{"compound": "Fe(110)/Ba2OTe(001)", "method": "r²SCAN+rVV10", "remark": "this method failed a lab check: work of separation", "work of separation [J/m²]": 1.03}
{"compound": "TiW(110) [bcc (110)]/YZn(110)", "method": "r²SCAN+rVV10", "work of separation [J/m²]": 3.13, "shortest distance across [Å]": 2.74, "contact potential [eV]": 0.99}
{"compound": "ZnSnF6(01-12)/Ho2O3(100)", "method": "r²SCAN+rVV10", "work of separation [J/m²]": 1.51, "shortest distance across [Å]": 1.89, "interface dipole [eV]": 0.93}
{"compound": "ZnTe(110)/AcOCl(001), lattice match 2", "method": "r²SCAN+rVV10", "work of separation [J/m²]": 0.303, "shortest distance across [Å]": 2.62, "interface dipole [eV]": 0.410}
{"compound": "film of Ag(001) on TiSi-terminated Ti5Si3(0001)", "method": "r²SCAN+rVV10", "work of separation [J/m²]": 2.17, "work of adhesion (at most twice the metal's surface energy) [J/m²]": 2.17, "contact angle [degrees]": 47, "spacing [Å]": 2.16}
{"compound": "PbS(100)/Ca3PN(100)", "method": "r²SCAN+rVV10", "work of separation [J/m²]": 0.985, "shortest distance across [Å]": 2.16}
{"compound": "BeO(11-20)/Ca3SnO(110)", "method": "r²SCAN+rVV10", "work of separation [J/m²]": 0.65, "shortest distance across [Å]": 2.45, "interface dipole [eV]": 0.85}
{"compound": "Ir(100)/Ba2ZrO4(001)", "method": "r²SCAN+rVV10", "remark": "this method failed a lab check: work of separation", "work of separation [J/m²]": 1.19}
{"compound": "film of RuAl(110) on HfN(001)", "method": "r²SCAN+rVV10", "work of separation [J/m²]": 3.39, "work of adhesion (at most twice the metal's surface energy) [J/m²]": 3.39, "contact angle [degrees]": 75, "spacing [Å]": 2.40}
{"compound": "film of Pb(001) on RuSi(110)", "method": "r²SCAN+rVV10", "work of separation [J/m²]": 1.49, "work of adhesion (at most twice the metal's surface energy) [J/m²]": 0.93, "contact angle [degrees]": 0, "spacing [Å]": 2.61}
{"compound": "ScPd3(100)/BaNbO3(100)", "method": "r²SCAN+rVV10", "work of separation [J/m²]": 2.46, "shortest distance across [Å]": 2.26, "contact potential [eV]": 2.28}
{"compound": "BiOBr(001)/MoSe2(0001)", "method": "r²SCAN+rVV10", "work of separation [J/m²]": 0.259, "shortest distance across [Å]": 3.69, "interface dipole [eV]": -0.0202}
{"compound": "Y2SiO5(10-1)/Pb3O4(110)", "method": "r²SCAN+rVV10", "work of separation [J/m²]": 0.66, "shortest distance across [Å]": 2.30, "interface dipole [eV]": 1.19}
{"compound": "Ge(110)/YScO3(001)", "method": "r²SCAN+rVV10", "work of separation [J/m²]": 1.54, "shortest distance across [Å]": 1.93, "interface dipole [eV]": 1.41}
{"compound": "HoS(100)/Sr2TiO4(001)", "method": "r²SCAN+rVV10", "remark": "this method failed a lab check: work of separation", "work of separation [J/m²]": 1.95}
{"compound": "film of AgMg(110) on Ti2N(101)", "method": "r²SCAN+rVV10", "work of separation [J/m²]": 2.24, "work of adhesion (at most twice the metal's surface energy) [J/m²]": 2.18, "contact angle [degrees]": 0, "spacing [Å]": 1.94}
{"compound": "CoAl2O4(100)/CuCrO2(1-102)", "method": "r²SCAN+rVV10", "work of separation [J/m²]": 2.29, "shortest distance across [Å]": 1.77, "interface dipole [eV]": 1.87}
{"compound": "La2O2S(0001)/Th2N2Te(101), lattice match 2", "method": "r²SCAN+rVV10", "work of separation [J/m²]": 0.931, "shortest distance across [Å]": 2.35, "interface dipole [eV]": 0.804}
{"compound": "CeO2(111)/CrGeTe3(0001)", "method": "r²SCAN+rVV10", "work of separation [J/m²]": 0.47, "shortest distance across [Å]": 3.19, "interface dipole [eV]": 0.19}
{"compound": "SnO2(100)/InGaP2(100) [zincblende (110)]", "method": "r²SCAN+rVV10", "work of separation [J/m²]": 1.17, "shortest distance across [Å]": 1.67, "interface dipole [eV]": 0.36}
{"compound": "SrSiO3(10-1)/Zr2N2S(0001), lattice match 2", "method": "r²SCAN+rVV10", "work of separation [J/m²]": 0.813, "shortest distance across [Å]": 2.09, "interface dipole [eV]": -0.766}
{"compound": "F-43m GaP(111)B on R-3m RbHoS2(0001)", "method": "r²SCAN+rVV10", "work of separation [J/m²]": 0.672, "shortest distance across [Å]": 2.35, "interface dipole [eV]": 4.25}
{"compound": "Ir2P(100)/Cu(100), lattice match 2", "method": "r²SCAN+rVV10", "work of separation [J/m²]": 4.42, "shortest distance across [Å]": 2.54, "contact potential [eV]": 0.533}
{"compound": "V2B3(111)/Pr(0001), lattice match 2", "method": "r²SCAN+rVV10", "work of separation [J/m²]": 3.28, "shortest distance across [Å]": 2.62, "contact potential [eV]": 1.43}